We ran r2SCAN meta-GGA on Sr3Rh4Ga4 [I-43m] and found that its ε2 at 0.5 eV excluding the intraband (Drude) term is 71, its ε2 at 0.75 eV excluding the intraband (Drude) term is 52, its ε2 at 1 eV excluding the intraband (Drude) term is 27, its ε2 at 1.25 eV excluding the intraband (Drude) term is 24, its ε2 at 1.5 eV excluding the intraband (Drude) term is 18 and its ε2 at 2 eV excluding the intraband (Drude) term is 13. We ran r2SCAN meta-GGA on hexagonal ScNb₆Sn₆ [No. 191] and found that its ε2 at 0.5 eV excluding the intraband (Drude) term is 61, its ε2 at 0.75 eV excluding the intraband (Drude) term is 57, its ε2 at 1 eV excluding the intraband (Drude) term is 38, its ε2 at 1.25 eV excluding the intraband (Drude) term is 32, its ε2 at 1.5 eV excluding the intraband (Drude) term is 31 and its ε2 at 2 eV excluding the intraband (Drude) term is 19. We ran r2SCAN meta-GGA on orthorhombic Hf₃GeAs₂ [No. 71] and found that its ε2 at 3 eV excluding the intraband (Drude) term is 15 and its ε2 at 5 eV excluding the intraband (Drude) term is 12. When rhombohedral InTi₄Se₈ [No. 166] is calculated with r²SCAN+rVV10, the ε2 at 3 eV excluding the intraband (Drude) term is 6.9 and the ε2 at 5 eV excluding the intraband (Drude) term is 8.3. We ran r2SCAN meta-GGA on tetragonal Sr₂LaRh₄Sn₃ [No. 115] and found that its ε2 at 0.5 eV excluding the intraband (Drude) term is 49, its ε2 at 0.75 eV excluding the intraband (Drude) term is 37, its ε2 at 1 eV excluding the intraband (Drude) term is 29, its ε2 at 1.25 eV excluding the intraband (Drude) term is 23, its ε2 at 1.5 eV excluding the intraband (Drude) term is 20 and its ε2 at 2 eV excluding the intraband (Drude) term is 15. When Mg2ZrPt3 [P-3m1] is calculated with r2SCAN meta-GGA, the ε2 at 0.5 eV excluding the intraband (Drude) term is 121, the ε2 at 0.75 eV excluding the intraband (Drude) term is 48, the ε2 at 1 eV excluding the intraband (Drude) term is 24, the ε2 at 1.25 eV excluding the intraband (Drude) term is 14, the ε2 at 1.5 eV excluding the intraband (Drude) term is 11 and the ε2 at 2 eV excluding the intraband (Drude) term is 8.2. When tetragonal Li₂PdAuCd₄ [No. 123] is calculated with r2SCAN meta-GGA, the ε2 at 0.5 eV excluding the intraband (Drude) term is 43, the ε2 at 0.75 eV excluding the intraband (Drude) term is 23, the ε2 at 1 eV excluding the intraband (Drude) term is 22, the ε2 at 1.25 eV excluding the intraband (Drude) term is 13, the ε2 at 1.5 eV excluding the intraband (Drude) term is 7.3 and the ε2 at 2 eV excluding the intraband (Drude) term is 3.7. We ran r2SCAN meta-GGA on orthorhombic SrAgZn₂Sn [No. 44] and found that its ε2 at 0.5 eV excluding the intraband (Drude) term is 25, its ε2 at 0.75 eV excluding the intraband (Drude) term is 29, its ε2 at 1 eV excluding the intraband (Drude) term is 16, its ε2 at 1.25 eV excluding the intraband (Drude) term is 17, its ε2 at 1.5 eV excluding the intraband (Drude) term is 19 and its ε2 at 2 eV excluding the intraband (Drude) term is 15. When rhombohedral Ti₃CoBe₈ [No. 160] is calculated with r2SCAN meta-GGA, the ε2 at 0.5 eV excluding the intraband (Drude) term is 65, the ε2 at 0.75 eV excluding the intraband (Drude) term is 54, the ε2 at 1 eV excluding the intraband (Drude) term is 42, the ε2 at 1.25 eV excluding the intraband (Drude) term is 30, the ε2 at 1.5 eV excluding the intraband (Drude) term is 31 and the ε2 at 2 eV excluding the intraband (Drude) term is 27. We ran r²SCAN+rVV10 on orthorhombic SrRhBi₂ [No. 63] and found that its ε2 at 0.5 eV excluding the intraband (Drude) term is 50, its ε2 at 0.75 eV excluding the intraband (Drude) term is 33, its ε2 at 1 eV excluding the intraband (Drude) term is 31, its ε2 at 1.25 eV excluding the intraband (Drude) term is 23, its ε2 at 1.5 eV excluding the intraband (Drude) term is 20 and its ε2 at 2 eV excluding the intraband (Drude) term is 13. When cubic MgRuIrSi [No. 216] is calculated with r2SCAN meta-GGA, the ε2 at 3 eV excluding the intraband (Drude) term is 10 and the ε2 at 5 eV excluding the intraband (Drude) term is 8.1. We ran r2SCAN meta-GGA on tetragonal ScRhIrSi₂ [No. 119] and found that its ε2 at 0.5 eV excluding the intraband (Drude) term is 33, its ε2 at 0.75 eV excluding the intraband (Drude) term is 30, its ε2 at 1 eV excluding the intraband (Drude) term is 28, its ε2 at 1.25 eV excluding the intraband (Drude) term is 21, its ε2 at 1.5 eV excluding the intraband (Drude) term is 22 and its ε2 at 2 eV excluding the intraband (Drude) term is 16. We ran r2SCAN meta-GGA on tetragonal CuAlAsO [No. 129] and found that its ε2 at 0.5 eV excluding the intraband (Drude) term is 7.8, its ε2 at 0.75 eV excluding the intraband (Drude) term is 6.6, its ε2 at 1 eV excluding the intraband (Drude) term is 7.5, its ε2 at 1.25 eV excluding the intraband (Drude) term is 8.1, its ε2 at 1.5 eV excluding the intraband (Drude) term is 13 and its ε2 at 2 eV excluding the intraband (Drude) term is 13. We ran r2SCAN meta-GGA on tetragonal Ru₂NbIn [No. 123] and found that its ε2 at 3 eV excluding the intraband (Drude) term is 24 and its ε2 at 5 eV excluding the intraband (Drude) term is 14. When orthorhombic Ag₂PtBr₅ [No. 63] is calculated with r²SCAN+rVV10, the ε2 at 3 eV excluding the intraband (Drude) term is 2.5 and the ε2 at 5 eV excluding the intraband (Drude) term is 3.3. We ran r2SCAN meta-GGA on tetragonal Ti₄GaGe₇ [No. 119] and found that its ε2 at 3 eV excluding the intraband (Drude) term is 23 and its ε2 at 5 eV excluding the intraband (Drude) term is 15.